r2SCAN+D3(BJ) gives C8H4N2 (P2_1/c) a volume of the unit cell of 306.7 Å³ and a number of formula units Z of 2. PET-OMat-S (machine-learned potential) gives Tl3Al (P-6m2) a volume of the unit cell of 113.1 Å³ and a number of atoms in the cell of 4. DFT (LDA) gives LiSr2LaSe4 (P2/m) a volume of the unit cell of 215.3 Å³, a number of atoms in the cell of 8 and a volume per atom of 26.91 Å³. DFT-PBEsol predicts that LiSnBr3 (R3c) has a volume of the unit cell (hexagonal axes) of 848.9 Å³ and a number of atoms in the cell of 30.